Computed values

[PET-MAD-S 1.6 (machine-learned potential)] WCrO6 in P4cc: cell volume (Z = 2) = 204.0 Å³
[r2SCAN+SOC] Zr6C2N in P-31m: cell volume (9 atoms) = 153.4 Å³, volume per atom = 17.05 Å³
[PBEsol] C2SiN4 in I-42d: cell volume = 194.3 Å³, number of atoms in the cell = 28
[r2SCAN+rVV10] InGa3AlAs2Sb3 in Cm: cell volume = 541.7 Å³, number of formula units Z = 2